When a-(Al₂O₃)₀.₃₀₉(SiO₂)₀.₃₀₂(HfO₂)₀.₂₅₉(Ta₂O₅)₀.₁₂₉ is calculated with r2SCAN+rVV10 (remark: a learned potential made the glass), the lattice vibrational entropy at 300 K is 1.96 k_B per atom and the zero-point vibrational energy is 85.7 meV atom⁻¹.
When a-Ge₂₃Sb₁₈Te₁₈Se₄₁ (at.%) is calculated with r2SCAN+rVV10 (remark: a learned potential made the glass), the lattice vibrational entropy at 300 K is 5.29 k_B per atom and the zero-point vibrational energy is 23.2 meV atom⁻¹.
We ran r2SCAN+rVV10 on a-Ge₁₆As₁₁Se₇₃ (at.%) (remark: a learned potential made the glass) and found that its lattice vibrational entropy at 300 K is 4.97 k_B per atom and its zero-point vibrational energy is 27.2 meV atom⁻¹.
We ran r2SCAN+rVV10 on an amorphous solid of 6.2% H, 49.5% N, 44.3% Si by atoms, at 2.8 g/cm³ (remark: a learned potential made the glass) and found that its lattice vibrational entropy at 300 K is 1.25 k_B per atom and its zero-point vibrational energy is 113 meV atom⁻¹.
We ran r2SCAN+rVV10 on amorphous As6Se87Te7 (remark: a learned potential made the glass) and found that its lattice vibrational entropy at 300 K is 5.45 k_B per atom and its zero-point vibrational energy is 23.6 meV atom⁻¹.
We ran r2SCAN+rVV10 on a-Al₀.₅Si₀.₅O₁.₅₅N₀.₁₃ (remark: a learned potential made the glass) and found that its lattice vibrational entropy at 300 K is 1.61 k_B per atom and its zero-point vibrational energy is 98.7 meV atom⁻¹.
When a-Mo₆₀Si₄₀ is calculated with r2SCAN meta-GGA (remark: a learned potential made the glass), the lattice vibrational entropy at 300 K is 3.22 k_B per atom and the zero-point vibrational energy is 43.3 meV atom⁻¹.
We ran r2SCAN+rVV10 on a-HfO₂–TeO₂ (70 mol% HfO₂, 30 mol% TeO₂) (remark: a learned potential made the glass) and found that its lattice vibrational entropy at 300 K is 2.57 k_B per atom and its zero-point vibrational energy is 65.7 meV atom⁻¹.